Computed values

1. NbHfO4 (I4_1md, no. 109): DFT-r2SCAN shear modulus G 85.8 GPa, E 229 GPa, Poisson's ratio (μ) 0.33, crystal density 7.54 g/cm³, inverse volume compressibility 231 GPa, elastic anisotropy index Aᵁ 1.6
2. LaBa2SbO6 (Fm-3m, no. 225): DFT-r2SCAN shear modulus G 56.4 GPa, E 148 GPa, Poisson's ratio (μ) 0.31, crystal density 6.44 g/cm³, inverse volume compressibility 131 GPa, elastic anisotropy index Aᵁ 0.94
3. Cs3NbCl8 (P63mc): r2SCAN+rVV10 shear modulus G 6 GPa, E 15 GPa
4. GaMgH5 (Pnma, no. 62): r2SCAN+rVV10 shear modulus G 15 GPa, E 35 GPa
5. Ta4GeC2As (P-6m2, no. 187): DFT-r2SCAN shear modulus G 135 GPa, E 339 GPa, Poisson's ratio (μ) 0.25, crystal density 13.1 g/cm³, inverse volume compressibility 230 GPa, elastic anisotropy index Aᵁ 0.49
6. NH5GaBP2O9 (P2_1/c, no. 14): DFT-r2SCAN shear modulus G 33.3 GPa, E 82.6 GPa, Poisson's ratio (μ) 0.24, crystal density 2.79 g/cm³, inverse volume compressibility 43.6 GPa, elastic anisotropy index Aᵁ 2.0
7. Ru5MnSc4 (P4/mmm, no. 123): DFT-r2SCAN shear modulus G 71.6 GPa, E 187 GPa, Poisson's ratio (μ) 0.30, crystal density 7.83 g/cm³, inverse volume compressibility 158 GPa, elastic anisotropy index Aᵁ 0.14
8. CdHg3S4 (Pmn2_1, no. 31): r2SCAN+rVV10 shear modulus G 13.9 GPa, E 38.7 GPa, Poisson's ratio (μ) 0.40, crystal density 6.87 g/cm³, inverse volume compressibility 61.8 GPa, elastic anisotropy index Aᵁ 0.29
9. RuBiO5 (P1, no. 1): r2SCAN+rVV10 shear modulus G 13 GPa, E 35 GPa
10. GaMgNd (P-62m, no. 189): DFT-r2SCAN shear modulus G 43.9 GPa, E 106 GPa, Poisson's ratio (μ) 0.20, crystal density 5.45 g/cm³, inverse volume compressibility 59.0 GPa, elastic anisotropy index Aᵁ 0.36
11. Se8O15 (C2, no. 5): DFT-r2SCAN shear modulus G 13 GPa, E 33 GPa
12. Co5Ta4Sb5 (I-4, no. 82): DFT-r2SCAN shear modulus G 88.5 GPa, E 224 GPa, Poisson's ratio (μ) 0.27, crystal density 10.7 g/cm³, inverse volume compressibility 160 GPa, elastic anisotropy index Aᵁ 0.02
13. Ga2TaTi3N2 (P3m1, no. 156): DFT-r2SCAN shear modulus G 115 GPa, E 286 GPa, Poisson's ratio (μ) 0.24, crystal density 7.80 g/cm³, inverse volume compressibility 186 GPa, elastic anisotropy index Aᵁ 0.09
14. Y3As2Se (P-3m1, no. 164): DFT-r2SCAN shear modulus G 54.7 GPa, E 134 GPa, Poisson's ratio (μ) 0.22, crystal density 5.60 g/cm³, inverse volume compressibility 80.6 GPa, elastic anisotropy index Aᵁ 0.56
15. CaBiBF10 (P2_1/c, no. 14): DFT-r2SCAN shear modulus G 14.5 GPa, E 37.9 GPa, Poisson's ratio (μ) 0.31, crystal density 4.13 g/cm³, inverse volume compressibility 29.7 GPa, elastic anisotropy index Aᵁ 2.3
16. In2CuAsTe2 (I-4m2, no. 119): DFT-r2SCAN shear modulus G 24 GPa, E 62 GPa
17. Sn2Ba (R-3m, no. 166): DFT-r2SCAN shear modulus G 24 GPa, E 59 GPa
18. Al6InAg2Ca3 (R-3m, no. 166): DFT-r2SCAN shear modulus G 40.7 GPa, E 101 GPa, Poisson's ratio (μ) 0.24, crystal density 4.07 g/cm³, inverse volume compressibility 65.8 GPa, elastic anisotropy index Aᵁ 0.06
19. InPd2La (P6_3/mmc, no. 194): DFT-r2SCAN shear modulus G 30.8 GPa, E 82.8 GPa, Poisson's ratio (μ) 0.34, crystal density 8.76 g/cm³, inverse volume compressibility 86.6 GPa, elastic anisotropy index Aᵁ 0.09
20. Al4BaO7 (C2/c, no. 15): DFT-r2SCAN shear modulus G 50.6 GPa, E 131 GPa, Poisson's ratio (μ) 0.30, crystal density 3.58 g/cm³, inverse volume compressibility 107 GPa, elastic anisotropy index Aᵁ 0.38
21. Al4GeP3 (P-4m2, no. 115): DFT-PBEsol shear modulus G 37 GPa, E 95 GPa
22. Tl3In2O10H5 (Pmn2_1, no. 31): r2SCAN+rVV10 shear modulus G 47 GPa, E 125 GPa
23. CBBF (CsBe2(BO3)F2) (R32, no. 155): DFT-r2SCAN shear modulus G 37.3 GPa, E 92.4 GPa, Poisson's ratio (μ) 0.24, crystal density 3.36 g/cm³, inverse volume compressibility 42.2 GPa, elastic anisotropy index Aᵁ 3.9
24. GdSb2 (Cmce): r2SCAN+rVV10 shear modulus G 35.6 GPa, E 90.2 GPa, Poisson's ratio (μ) 0.27, crystal density 7.95 g/cm³, inverse volume compressibility 62.8 GPa, elastic anisotropy index Aᵁ 0.86
25. TiGe2 (Cmcm): DFT-r2SCAN shear modulus G 79.8 GPa, E 195 GPa, Poisson's ratio (μ) 0.22, crystal density 6.65 g/cm³, inverse volume compressibility 114 GPa, elastic anisotropy index Aᵁ 0.18; vs expt.: TiGe2 (TiSi2 type, Fddd): density 6.69 g/cm³ (X-ray)
26. YMnNi4 (F-43m): DFT-r2SCAN shear modulus G 59.4 GPa, E 157 GPa, Poisson's ratio (μ) 0.32, crystal density 7.70 g/cm³, inverse volume compressibility 147 GPa, elastic anisotropy index Aᵁ 0.09
27. La4Co3RuSi4 (P-4m2): DFT-r2SCAN shear modulus G 37.6 GPa, E 91.6 GPa, Poisson's ratio (μ) 0.22, crystal density 6.38 g/cm³, inverse volume compressibility 43.0 GPa, elastic anisotropy index Aᵁ 2.9
28. ZrPt5 (Cmmm): DFT-r2SCAN shear modulus G 84.9 GPa, E 228 GPa, Poisson's ratio (μ) 0.34, crystal density 18.5 g/cm³, inverse volume compressibility 242 GPa, elastic anisotropy index Aᵁ 0.39
29. In3ScS6 (R3, no. 146): DFT-r2SCAN shear modulus G 30 GPa, E 80 GPa
30. metaboric acid (HBO2) (P2_12_12_1, no. 19): r2SCAN+rVV10 shear modulus G 84 GPa, E 186 GPa
31. Sc3PdAg2 (P4/mmm): DFT-r2SCAN shear modulus G 33.2 GPa, E 89.5 GPa, Poisson's ratio (μ) 0.35, crystal density 6.58 g/cm³, inverse volume compressibility 98.2 GPa, elastic anisotropy index Aᵁ 0.38
32. Bi5MoZr10 (I422, no. 97): DFT-r2SCAN shear modulus G 50.0 GPa, E 130 GPa, Poisson's ratio (μ) 0.30, crystal density 9.23 g/cm³, inverse volume compressibility 107 GPa, elastic anisotropy index Aᵁ 0.43